Calculated properties

Calculations on Pt8Pd2ZnHg (I4/mmm) with r²SCAN yield a unit cell volume of 369.9 Å³ and a number of formula units Z of 2.

With GGA-PBEsol, we obtain for Ti2Li (#139) a unit cell volume (6 atoms) of 106.4 Å³.

With GGA-PBEsol, we obtain for CaZn2 (#194) a unit cell volume (Z = 4) of 227.8 Å³.

With vdW-DF3-opt2, we obtain for Pt3InC (#221) a unit cell volume (5 atoms) of 75.46 Å³.

With LDA, we obtain for SiO2 (#9) a unit cell volume of 356.9 Å³, a number of formula units Z of 8 and a volume per atom of 14.87 Å³.

With r2SCAN+rVV10, we obtain for AsP (#58) a unit cell volume (Z = 4) of 175.8 Å³ and a volume per atom of 21.98 Å³.

Calculations on beta-ZnC2O4 with r²SCAN yield a unit cell volume of 145.3 Å³ and a number of atoms in the cell of 14.

Calculations on NiMn2P3O9F3 (#19) with r2SCAN+rVV10 yield a unit cell volume of 848.9 Å³ and a number of formula units Z of 4.

Calculations on AgInO2 (#156) with MACE-MPA-0 (machine-learned potential) yield a unit cell volume (Z = 1) of 68.86 Å³.

Calculations on Ga7B3 (Fm-3) with r²SCAN yield a unit cell volume of 2498 Å³ and a number of atoms in the cell of 160.

Calculations on Sr2AgBi (#123) with r2SCAN+rVV10 yield a unit cell volume (Z = 1) of 126.8 Å³.

With HSEsol, we obtain for LaAgMg5 (#123) a unit cell volume (Z = 1) of 176.3 Å³.

Calculations on SrLaPt (#62) with r2SCAN+rVV10 yield a unit cell volume (12 atoms) of 356.5 Å³.

With HSE, we obtain for CsAuCdTe2 (#67) a unit cell volume (Z = 4) of 765.2 Å³.

With r²SCAN, we obtain for SrHfSnS5 (#55) a unit cell volume (Z = 4) of 785.0 Å³.

Calculations on hexagonal close-packed La with MACE-MPA-0 (machine-learned potential) yield a unit cell volume of 74.76 Å³ and a number of atoms in the cell of 2.

With r²SCAN, we obtain for ordered Sc0.5In0.5N (#166) a unit cell volume (hexagonal axes, 12 atoms) of 143.9 Å³.

With PW91, we obtain for willemite-II Si3N4 a unit cell volume of 273.0 Å³, a number of formula units Z of 4 and a volume per atom of 9.749 Å³.

Calculations on ordered Na2AgI0.5Cl2.5 (#12) with MACE-MPA-0 (machine-learned potential) yield a unit cell volume of 591.3 Å³ and a number of atoms in the cell of 24.

With GGA-PBE, we obtain for diamond-structure Pb (#227) a unit cell volume of 348.1 Å³ and a number of atoms in the cell of 8.

With rigid-ion Morse (force field), we obtain for Sn2GeSiO8 (Pm) a unit cell volume (12 atoms) of 124.5 Å³.

Calculations on Fe2PtMn (#139) with GGA-PBEsol (remark: not the ground state) yield a unit cell volume (Z = 2) of 102.2 Å³ and a volume per atom of 12.77 Å³.

Calculations on Fe4Co3Pd (#229) with EAM (force field) yield a unit cell volume of 189.2 Å³ and a number of atoms in the cell of 16.

Calculations on TiSi (P213) with GGA-PBE yield a unit cell volume (Z = 4) of 123.1 Å³.